First-principles data

## AuPdRh2Sc4 [R-3m]
DFT (r2SCAN) results
imaginary part of the interband dielectric function at 3 eV: 6.8
imaginary part of the interband dielectric function at 5 eV: 12

## V4P3 [Cmcm]
DFT (r2SCAN) results
C11: 267 GPa
C12: 110 GPa
C13: 89.4 GPa
C22: 348 GPa
C23: 111 GPa
C33: 253 GPa

## InIr2Mg8 [C2/m]
DFT (r2SCAN) results
electric field gradient Vzz at In: -4.26 ×10²¹ V/m²
(Vxx − Vyy)/Vzz at the In site: 0.50
In quadrupolar coupling constant CQ (absolute value): 79.6 MHz
In NQR frequency ν_NQR (highest line): 13.0 MHz

## TiCoOsAl [F-43m]
DFT (r2SCAN) results
V/N: 13.1 Å^3/atom

## CoFeGaTa [F-43m], (100) face, terminated by a half layer of FeCo over TaGa
DFT (r2SCAN) results
E_surf: 2.84 J/m²

## ScSe5Y4 [I4/mmm]
DFT (r2SCAN) results
remark: metallic, and in good metals electrons carry most of the heat
ratio of bulk to shear moduli (K/G): 2.39
longitudinal wave speed cL: 4.81 km/s
speed of sound (transverse waves): 2.49 km/s
average sound velocity: 2.79 km/s
Debye temp.: 291 K
minimum phonon thermal conductivity: 0.67 W m-1 K-1

## CaO6V2 [C2/m], for T = 300 K
DFT (r2SCAN) results
3rd-order/2nd-order force ratio in percent for thermal displacements with classical statistics: 15
% of heat-carrying phonon scattering from 4ph processes: 22
percentage contribution of tunneling to thermal conductivity: 11

## SrGa2As2O7 [R32], Er on Sr's site
r2SCAN with HSE06 band edges results
remark: The perfect crystal gains by a distortion that a defect or a carrier set off in another calculation, so it is probably unstable at 0 K, and these numbers are for the undistorted form
spectral width of the emission at T = 300 K (h⁺ capture, initial q = 0): 0.84 eV

## F4FrHg [C2/c]
DFT (r2SCAN) results
mercury 5d occupation number per atom: 9.5
occupied Hg 5d band centre relative to the VBM: -5.22 eV
fluorine 2p occupation number per atom: 5.6
occupied F 2p band centre relative to the VBM: -2.40 eV

## Ge2Mn2Np [I4/mmm]
DFT (r2SCAN) results
Ge–Ge nearest-neighbor distance: 2.48 Å
NN Mn–Ge separation: 2.53 Å
NN Np–Ge separation: 3.17 Å

## Fe2(HPO3)3 [P63/m]
r2SCAN+U results
net spin moment: 0.00 Bohr magnetons per atom

## BeNb [Pm-3m], (221) face
r2SCAN+rVV10 results
E_vac − EF: 4.01 eV